DFT results

Within r2SCAN, trigonal Sr2PdSn6 (P-3m1, no. 164) is found to have a Re ε_r at 633 nm wavelength of -5.3 and an imaginary part of the dielectric function at 633 nm of 21.
Within r2SCAN, the 121Sb Mössbauer resonance in tetragonal Sr2Ti2SbAsOF2 (I4mm, no. 107) is found to have a Sb quadrupolar asymmetry parameter η_Q of 0.01.
Within r2SCAN+rVV10 shifted to the HSE06 gap, monoclinic CmSCl (P2_1/c, no. 14) is found to have a refractive index n at 589 nm for polarisation normal to (100) of 2.19, an index of refraction for c-polarized light (589 nm) of 2.34 and a refractive index for 589 nm light polarised parallel to the b-axis of 2.36.
Within r2SCAN+U shifted to the HSE06 gap, monoclinic Ca2NiMnCm2O8 (Cm, no. 8) is found to have a photon energy at which the direct absorption coefficient reaches 1 μm⁻¹ of 2.85 eV, a calculated onset–gap separation (E_onset − E_gap) of 0.02 eV, a photon energy at which the direct absorption coefficient reaches 10 μm⁻¹ of 3.01 eV, an α_dir(589 nm) of 0.00 per μm and an ideal solar cell efficiency η (thickness L = 0.5 μm, direct absorption) of 6.2 %.
Within r2SCAN, La3AgAl3Si2 (P-62m) is found to have an ε_2^inter(3 eV) of 17 and an ε_2^inter(5 eV) of 7.2.
Within HSE06, F replacing O in tetragonal LuTaO4 (I4_1/a, no. 88) is found to have a (0/+) CTL above the VBM of 4.78 eV and a (0/+) CTL below the CBM of 1.23 eV.
Within LDA, tetragonal ordered CuIn0.5Ga0.5S2 (I-4, no. 82) is found to have an atomic volume of 19.1 Å³ per atom.
orthorhombic FrCuPaS3 (Cmcm, no. 63) was studied in r2SCAN+rVV10, where its density-of-states mass of conduction electrons equals 12 m_e, its 300 K effective density of conduction-band states N_C equals 1e+21 cm⁻³, its energy separation to the next conduction band of the same spin equals 0.00 eV, its valence-band hole effective mass equals 37 m_e, its m*_DOS,h equals 22 m_e and its hole effective density of states (Nv) at room temperature equals 2.5e+21 cm⁻³.